tetragonal MgBa₃N₂O in P4/mmm, #123 | DFT (PBEsol) | cell volume V (7 atoms) 156.1 Å³
cubic perovskite PbRbBr₃ | DFT (PBEsol) | cell volume 202.0 Å³ | number of atoms in the cell 5 | volume per atom 40.40 Å³
hexagonal Co₂KTeO₆ in P6₃22, #182 | r2SCAN+rVV10 | unit cell volume (20 atoms) 285.2 Å³
tetragonal AlCuAg in I4mm, #107 | PET-OMat-S (machine-learned potential) | volume of the conventional unit cell 88.19 Å³ | number of atoms in the cell 6